{"formula": "Ta2MoOs", "sg": "Fm-3m", "xc": "GGA-PBE", "unit cell volume [Å³]": 263.1, "number of atoms in the cell": 16, "volume per atom [Å³]": 16.44}
{"formula": "shandite-type Ni3Pb2Se2", "sg": "R-3m", "xc": "GGA-PBE", "volume of the conventional unit cell (hexagonal axes) [Å³]": 417.4, "number of formula units Z": 3, "volume per atom [Å³]": 19.88}
{"formula": "Ga2Ge", "sg": "Pmna", "xc": "r2SCAN meta-GGA", "cell volume [Å³]": 246.1, "number of atoms in the cell": 12, "volume per atom [Å³]": 20.51}
{"formula": "ordered Mg0.5Hg0.5Te", "sg": "Pmn21", "xc": "r2SCAN meta-GGA", "volume of the unit cell (8 atoms) [Å³]": 276.9, "volume per atom [Å³]": 34.61}
{"formula": "MgMnO3", "sg": "Pm-3m", "xc": "GGA-PBE", "volume of the conventional unit cell [Å³]": 50.78, "number of formula units Z": 1}
{"formula": "SnPb2CGe2", "sg": "I-4m2", "xc": "GGA-PBEsol", "unit cell volume [Å³]": 311.6, "number of atoms in the cell": 12}
{"formula": "RuSi2O6", "sg": "P21", "xc": "r2SCAN meta-GGA", "cell volume (Z = 8) [Å³]": 838.1}
{"formula": "K3BP2", "sg": "Immm", "xc": "GGA-PBE", "unit cell volume (12 atoms) [Å³]": 364.6}
{"formula": "Sc2RhPuO8", "sg": "Cmmm", "xc": "r2SCAN meta-GGA", "volume of the unit cell [Å³]": 292.3, "number of atoms in the cell": 24}
{"formula": "CsSbS6", "sg": "Pmn21", "xc": "r2SCAN+rVV10", "unit cell volume (Z = 2) [Å³]": 482.6}
{"formula": "pyrite-type CdO2", "xc": "r2SCAN meta-GGA", "unit-cell volume (Z = 4) [Å³]": 150.1}
{"formula": "ZrPtGe", "sg": "F-43m", "xc": "PET-OMat-S (machine-learned potential)", "cell volume V (Z = 4) [Å³]": 238.9, "volume per atom [Å³]": 19.91}
{"formula": "In2GaP2As", "sg": "P3m1", "xc": "GGA-PBEsol", "unit-cell volume (6 atoms) [Å³]": 150.0, "volume per atom [Å³]": 25.00}
{"formula": "L10 AuCu", "sg": "P4/mmm", "xc": "GGA-PBEsol", "unit cell volume [Å³]": 28.40, "number of formula units Z": 1, "volume per atom [Å³]": 14.20}
{"formula": "HfCoNiSi2", "sg": "I-4m2", "xc": "GGA-PBE", "cell volume [Å³]": 135.2, "number of atoms in the cell": 10}
{"formula": "Zr3TaC2N2", "sg": "R-3m", "xc": "r2SCAN meta-GGA", "volume of the conventional unit cell (hexagonal axes, Z = 3) [Å³]": 288.9, "volume per atom [Å³]": 12.04}
{"formula": "V3MoN4", "sg": "P-6m2", "xc": "GGA-PBEsol", "volume of the conventional unit cell (Z = 1) [Å³]": 69.91}
{"formula": "Ti10VBi5", "sg": "I422", "xc": "r2SCAN meta-GGA", "cell volume V [Å³]": 622.1, "number of formula units Z": 2}
{"formula": "Au2Al3", "sg": "P-3m1", "xc": "PET-MAD-S 1.6 (machine-learned potential)", "cell volume V (5 atoms) [Å³]": 88.22}
{"formula": "Ti8NiIrCo2", "sg": "I4/mmm", "xc": "GGA-PBEsol", "unit cell volume (24 atoms) [Å³]": 339.2, "volume per atom [Å³]": 14.13}
{"formula": "Cr2RuS5", "sg": "P63/mmc", "xc": "r2SCAN+rVV10", "volume of the unit cell [Å³]": 289.0, "number of formula units Z": 2, "volume per atom [Å³]": 18.06}
{"formula": "Cu2CdVS2Se2", "sg": "Fmm2", "xc": "SevenNet-0 (machine-learned potential)", "volume of the conventional unit cell [Å³]": 691.7, "number of formula units Z": 4}
{"formula": "W2Pt2AgAu", "sg": "Imma", "xc": "EAM (force field)", "volume of the conventional unit cell (24 atoms) [Å³]": 392.5}
{"formula": "Nb3Ru2Mo2", "sg": "R-3m", "xc": "HSE06 hybrid DFT", "unit cell volume (hexagonal axes) [Å³]": 329.1, "number of formula units Z": 3}
{"formula": "NiAl2", "sg": "C2/m", "xc": "EAM (force field)", "unit cell volume (12 atoms) [Å³]": 155.4}
{"formula": "ZnCu2", "sg": "I4/mmm", "xc": "r2SCAN meta-GGA", "conventional cell volume [Å³]": 72.92, "number of atoms in the cell": 6, "volume per atom [Å³]": 12.15}
{"formula": "MgLa2O4", "sg": "Cmce", "xc": "r2SCAN meta-GGA", "conventional cell volume [Å³]": 384.8, "number of formula units Z": 4, "volume per atom [Å³]": 13.74}
{"formula": "chalcopyrite LiGaTe2", "sg": "I-42d", "xc": "HSE06+D3", "volume of the unit cell [Å³]": 446.2, "number of formula units Z": 4}
{"formula": "Rb2Au2Zn", "sg": "Cmcm", "xc": "r2SCAN meta-GGA", "cell volume V [Å³]": 659.4, "number of atoms in the cell": 20, "volume per atom [Å³]": 32.97}
{"formula": "NdAuAs2", "sg": "Pnma", "xc": "r2SCAN meta-GGA", "cell volume V (Z = 4) [Å³]": 350.9}
{"formula": "ordered In0.5GaAl0.5NP", "sg": "Pm", "xc": "HISS", "unit-cell volume (8 atoms) [Å³]": 128.5, "volume per atom [Å³]": 16.06}
{"formula": "L10 TiGa", "sg": "P4/mmm", "xc": "r2SCAN meta-GGA", "unit cell volume [Å³]": 30.86, "number of atoms in the cell": 2}